First-principles data

When spinel ZnIn$_{2}$O$_{4}$ (600 K) is calculated with r2SCAN, the lattice thermal conductivity is 8.1 W/(m K), the isotopically pure lattice thermal conductivity is 8.1 W/(m K), the lattice thermal conductivity in 100 nm grains is 4.8 W/(m K), the lattice thermal diffusivity is 2.6 mm²/s, the isochoric heat capacity is 3.07 MJ/(m³ K) and the heat capacity weighted anharmonic linewidth percent of frequency is 3.5. We ran r²SCAN+rVV10 on Se$_{2}$S (C2) (600 K) and found that its lattice thermal conductivity (a) is 0.46 W/(m K), its lattice thermal conductivity (b) is 0.36 W/(m K) and its lattice thermal conductivity (c) is 1.8 W/(m K). We ran r²SCAN+U on ScWMoO$_{6}$ (P$\bar{3}$1c) (600 K) and found that its lattice thermal conductivity (a) is 5.4 W/(m K), its lattice thermal conductivity (b) is 5.4 W/(m K) and its lattice thermal conductivity (c) is 5.0 W/(m K). When β-TeO$_{2}$ (Pbca) (600 K) is calculated with r²SCAN+rVV10, the lattice thermal conductivity (b) is 3.5 W/(m K). When LaMg3As3 (R-3) (at 300 K) is calculated with r²SCAN+rVV10, the lattice thermal conductivity (a) is 4.2 W/(m K), the lattice thermal conductivity (b) is 4.2 W/(m K) and the lattice thermal conductivity (c) is 4.2 W/(m K). When MnPt$_{3}$O$_{6}$ (Cmmm) (600 K) is calculated with r²SCAN+U, the lattice thermal conductivity is 14 W/(m K), the isotopically pure lattice thermal conductivity is 14 W/(m K), the lattice thermal conductivity in 100 nm grains is 8.2 W/(m K), the lattice thermal diffusivity is 4.2 mm²/s, the isochoric heat capacity is 3.32 MJ/(m³ K) and the heat capacity weighted anharmonic linewidth percent of frequency is 1.7. We ran r2SCAN on FeCo$_{2}$B (Pnma) (600 K) (remark: metallic, and in good metals electrons carry most of the heat; the lattice part leaves out scattering by electrons, so may be too high) and found that its lattice thermal conductivity (a) is 4.7 W/(m K), its lattice thermal conductivity (b) is 5.4 W/(m K) and its lattice thermal conductivity (c) is 3.9 W/(m K). We ran r²SCAN+U on CeOCl (P4/nmm) (at 300 K) and found that its lattice thermal conductivity is 5.2 W/(m K), its isotopically pure lattice thermal conductivity is 5.2 W/(m K), its lattice thermal conductivity in 100 nm grains is 4.0 W/(m K), its lattice thermal diffusivity is 2.7 mm²/s, its isochoric heat capacity is 1.93 MJ/(m³ K) and its heat capacity weighted anharmonic linewidth percent of frequency is 1.9. When LaOS (Cmce) (300 K) is calculated with r2SCAN, the lattice thermal conductivity (a) is 3.8 W/(m K), the lattice thermal conductivity (b) is 7.1 W/(m K) and the lattice thermal conductivity (c) is 6.9 W/(m K). When KGe3As3 (Pnma) (at 300 K) is calculated with r²SCAN+rVV10, the lattice thermal conductivity is 2.4 W/(m K), the isotopically pure lattice thermal conductivity is 2.5 W/(m K), the lattice thermal conductivity in 100 nm grains is 1.8 W/(m K), the lattice thermal diffusivity is 1.6 mm²/s, the isochoric heat capacity is 1.54 MJ/(m³ K) and the heat capacity weighted anharmonic linewidth percent of frequency is 1.3. When Ba$_{3}$MnUS$_{6}$ (R$\bar{3}$c) (600 K) is calculated with r²SCAN+rVV10, the lattice thermal conductivity is 1.1 W/(m K), the isotopically pure lattice thermal conductivity is 1.1 W/(m K), the lattice thermal conductivity in 100 nm grains is 0.89 W/(m K), the lattice thermal diffusivity is 0.69 mm²/s, the isochoric heat capacity is 1.57 MJ/(m³ K) and the heat capacity weighted anharmonic linewidth percent of frequency is 6.2. When calcite-type FeBO3 (R-3c) (at 600 K) is calculated with r²SCAN+U, the lattice thermal conductivity (a) is 8.3 W/(m K), the lattice thermal conductivity (b) is 8.3 W/(m K) and the lattice thermal conductivity (c) is 7.3 W/(m K). We ran r2SCAN on HfH2S (R3m) (at 600 K) and found that its lattice thermal conductivity (a) is 11 W/(m K), its lattice thermal conductivity (b) is 11 W/(m K) and its lattice thermal conductivity (c) is 12 W/(m K). When NbOCl$_{3}$ (P$\bar{4}$2$_{1}$m) (300 K) is calculated with r²SCAN+rVV10, the lattice thermal conductivity is 1.9 W/(m K), the isotopically pure lattice thermal conductivity is 1.9 W/(m K), the lattice thermal conductivity in 100 nm grains is 1.7 W/(m K), the lattice thermal diffusivity is 1.2 mm²/s, the isochoric heat capacity is 1.58 MJ/(m³ K) and the heat capacity weighted anharmonic linewidth percent of frequency is 3.7. We ran r2SCAN on Ba$_{2}$SnOF$_{6}$ (Cc) (300 K) and found that its lattice thermal conductivity (a) is 1.2 W/(m K), its lattice thermal conductivity (b) is 1.1 W/(m K) and its lattice thermal conductivity (c) is 1.6 W/(m K). We ran r²SCAN+rVV10 on CsHoCdTe$_{3}$ (Cmcm) (300 K) and found that its lattice thermal conductivity (a) is 1.6 W/(m K), its lattice thermal conductivity (b) is 0.46 W/(m K) and its lattice thermal conductivity (c) is 1.2 W/(m K). When ScAlO3 (R-3) (at 300 K) is calculated with r2SCAN, the lattice thermal conductivity is 15 W/(m K), the isotopically pure lattice thermal conductivity is 15 W/(m K), the lattice thermal conductivity in 100 nm grains is 9.7 W/(m K), the lattice thermal diffusivity is 5.3 mm²/s, the isochoric heat capacity is 2.93 MJ/(m³ K) and the heat capacity weighted anharmonic linewidth percent of frequency is 1.3. When GdOBr (P4/nmm) (300 K) is calculated with r²SCAN+rVV10, the lattice thermal conductivity is 6.8 W/(m K), the isotopically pure lattice thermal conductivity is 6.9 W/(m K), the lattice thermal conductivity in 100 nm grains is 5.3 W/(m K), the lattice thermal diffusivity is 3.8 mm²/s, the isochoric heat capacity is 1.79 MJ/(m³ K) and the heat capacity weighted anharmonic linewidth percent of frequency is 1.4. When RuSbO4 (I41md, tetragonal) (at a temperature of 300 K) is calculated with r2SCAN, the lattice thermal conductivity is 42 W/(m K), the isotopically pure lattice thermal conductivity is 43 W/(m K), the lattice thermal conductivity in 100 nm grains is 20 W/(m K), the lattice thermal diffusivity is 16 mm²/s, the isochoric heat capacity is 2.69 MJ/(m³ K) and the heat capacity weighted anharmonic linewidth percent of frequency is 0.58. When Ni$_{2}$Si (Pnma) (600 K) is calculated with r2SCAN (remark: metallic, and in good metals electrons carry most of the heat; by r2SCAN, their part is 40 W/(m K) at 300 K; the lattice part leaves out scattering by electrons, so may be too high), the lattice thermal conductivity (a) is 1.9 W/(m K), the lattice thermal conductivity (b) is 2.8 W/(m K) and the lattice thermal conductivity (c) is 2.3 W/(m K). We ran r2SCAN on Bi$_{2}$In$_{4}$S$_{9}$ (P$\bar{3}$c1) (300 K) and found that its lattice thermal conductivity is 1.7 W/(m K), its isotopically pure lattice thermal conductivity is 1.7 W/(m K), its lattice thermal conductivity in 100 nm grains is 1.2 W/(m K), its lattice thermal diffusivity is 1.0 mm²/s, its isochoric heat capacity is 1.61 MJ/(m³ K) and its heat capacity weighted anharmonic linewidth percent of frequency is 4.2. We ran r2SCAN on YAuSnS3 (Pnma) (at 600 K) and found that its lattice thermal conductivity (a) is 0.53 W/(m K), its lattice thermal conductivity (b) is 0.87 W/(m K) and its lattice thermal conductivity (c) is 0.59 W/(m K). When fresnoite-type Rb$_{2}$V$_{3}$O$_{8}$ (300 K) is calculated with r²SCAN+U, the lattice thermal conductivity is 0.99 W/(m K), the isotopically pure lattice thermal conductivity is 1.0 W/(m K), the lattice thermal conductivity in 100 nm grains is 0.96 W/(m K), the lattice thermal diffusivity is 0.54 mm²/s, the isochoric heat capacity is 1.84 MJ/(m³ K) and the heat capacity weighted anharmonic linewidth percent of frequency is 7.1. We ran r2SCAN on pseudowollastonite-type BaGeO$_{3}$ (300 K) and found that its lattice thermal conductivity (a) is 2.0 W/(m K), its lattice thermal conductivity (b) is 2.1 W/(m K) and its lattice thermal conductivity (c) is 2.7 W/(m K).